Calculated properties

Ta4W3Ir (space group Pmmm) was studied in r²SCAN, where its width of hyperbolic range equals 0.00 eV and its mean interband ε2 from 800 to 2500 nm equals 45.